At the DFT (r2SCAN) level, L10 FePd shows a mean interband contribution to Im ε between 800 and 2500 nm of 19.0, a volume-normalized absorption cross-section of a small spherical particle in water, averaged over λ = 700–1350 nm of 5.1 μm² per μm³ and a volume-normalized absorption cross-section of a small spherical particle in water, averaged over λ = 400–700 nm of 16.0 μm² per μm³.

According to DFT (r2SCAN), Ag₂In₄Sc (space group P4/mmm) has a mean interband contribution to Im ε between 800 and 2500 nm of 31.4, a volume-normalized absorption cross-section of a small spherical particle in water, averaged over λ = 700–1350 nm of 4.1 μm² per μm³ and a volume-normalized absorption cross-section of a small spherical particle in water, averaged over λ = 400–700 nm of 12.5 μm² per μm³.

At the DFT (r2SCAN) level, CSiTi₂ (space group P6₃/mmc) shows a mean interband contribution to Im ε between 800 and 2500 nm of 21.2, a volume-normalized absorption cross-section of a small spherical particle in water, averaged over λ = 700–1350 nm of 6.5 μm² per μm³ and a volume-normalized absorption cross-section of a small spherical particle in water, averaged over λ = 400–700 nm of 12.3 μm² per μm³.

According to DFT (r2SCAN), Ge₄HoRh₆ (space group P6̄m2) has a mean interband contribution to Im ε between 800 and 2500 nm of 36.0, a volume-normalized absorption cross-section of a small spherical particle in water, averaged over λ = 700–1350 nm of 4.5 μm² per μm³ and a volume-normalized absorption cross-section of a small spherical particle in water, averaged over λ = 400–700 nm of 14.1 μm² per μm³.